First-principles data

compound	symmetry	theory	result
AlGaInP₃	P3m1	PBE+D3	unit cell volume (12 atoms) 268.2 Å³; volume per atom 22.35 Å³
B₂Co₃Nb	P6/mmm	DFT-r2SCAN	unit cell volume (Z = 1) 58.26 Å³
As₂Ga₄PSb	P-42m	DFT (LDA)	unit cell volume 183.9 Å³; number of atoms in the cell 8
CrSe₂V	P-4m2	rVV10	unit cell volume 78.72 Å³; number of formula units Z 1
CoMn₄PdTa₆	I4/mmm	PET-OMat-S (machine-learned potential)	unit cell volume (Z = 2) 355.4 Å³; volume per atom 14.81 Å³
GeSnTe₂	Pmn2₁	rev-vdW-DF2	unit cell volume (8 atoms) 239.9 Å³
Ca2MgPd3	R-3m	DFT-r2SCAN	unit cell volume (hexagonal axes) 353.9 Å³; number of atoms in the cell 18
AlNbO4	P2/c	OFR2	unit cell volume (12 atoms) 120.2 Å³